Task: estimate the DFT (PBEsol) result for Fe$_{3}$GaN (Cmcm, No. 63) ((001)-plane biaxial strain: +1%).
Answer: density of states within about 0.2 eV of the Fermi energy 0.845 states/eV per atom, spin polarization around the Fermi energy -54.98 %, largest local magnetic moment (spin contribution) 1.809 Bohr magnetons, E(ε) − E(0) 2.018 meV per atom and avg. in-plane stress (+ = tension) 2.990 GPa

Task: estimate the MS1 result for IrGe (P63/mmc).
Answer: density of states within about 0.2 eV of the Fermi energy 0.347 states/eV per atom and avg. Fermi velocity v$_{F}$ 8.669 10⁵ m/s

Task: estimate the DFT (LDA) result for Y2Ni2Al (Immm).
Answer: density of states within about 0.2 eV of the Fermi energy 0.783 states/eV per atom

Q: What does rev-vdW-DF2 give for Hf4AuGeC2 (P-6m2) (+3% biaxial strain in the (0001) plane, other dimensions held)?
A: The density of states within about 0.2 eV of the Fermi energy is 0.477 states/eV per atom.

Task: estimate the HSEsol+SOC result for a film with its surfaces parallel to the (001) planes of Au$_{2}$Cu$_{3}$ (film thickness ~15 Å).
Answer: density of states within about 0.2 eV of the Fermi energy 0.216 states/eV per atom

Q: What does DFT (r2SCAN) give for Ca$_{2}$PdIn (P4/mmm, No. 123)?
A: The density of states within about 0.2 eV of the Fermi energy is 0.440 states/eV per atom, the intraband plasma frequency ω$_{p}$ (isotropic average) is 5.802 eV, the ħω_p,ab is 5.532 eV, the free-carrier plasma energy in the c direction is 6.308 eV, the ρ$_{0λ}$ averaged over transport directions is 12.97 10⁻¹⁶ Ω m² and the resistivity–mean free path product in the basal plane is 14.61 10⁻¹⁶ Ω m².

Q: What does optB86b-vdW give for IrAgCu$_{2}$ (P2/m, No. 10)?
A: The density of states within about 0.2 eV of the Fermi energy is 0.730 states/eV per atom and the avg. Fermi velocity v$_{F}$ is 3.824 10⁵ m/s.

Task: estimate the HISS result for Co1 Fe1 Ge4 Mn2 Y2 (C222).
Answer: density of states within about 0.2 eV of the Fermi energy 0.242 states/eV per atom, spin polarization around the Fermi energy -32.42 % and largest local magnetic moment (spin contribution) 4.178 Bohr magnetons